DFT results

According to r2SCAN, monoclinic Ag2GaSn (space group P2_1/m) has a plasma frequency of 6.47 eV, a rms Fermi velocity of 10.3 ×10⁵ m/s, a resistivity times mean free path of 12.7 ×10⁻¹⁶ Ω m², a lowest plasma frequency of 5.76 eV, a highest plasma frequency of 6.92 eV and a resistivity times mean free path along best axis of 10.9 ×10⁻¹⁶ Ω m².
At the r2SCAN+D4 level, rhombohedral ordered AlP0.25As0.5Sb0.25 (space group R3m) shows a calculated band gap of 0.8 eV.